Al40O60 glass, magnesium interstitial (Mg_{i}), mean over sites by HSE (remark: this method failed its lab check; a learned potential made the glass) → charge-state transition level (2+/+) referenced to the VBM 4.88 eV, charge-state transition level (2+/+) under the CBM 0.58 eV, charge-state transition level (+/0) referenced to the VBM 4.07 eV, charge-state transition level (+/0) under the CBM 1.39 eV, charge-state transition level (2+/0) referenced to the VBM 4.48 eV, charge-state transition level (2+/0) under the CBM 0.99 eV